First-principles data

r2SCAN+U predicts that the (100) surface of Ge2MoO6 (C2/c) (ending in half a plane of O over Ge, half a plane of O and O) has a calculated band gap energy at the crystal face of 1.42 eV.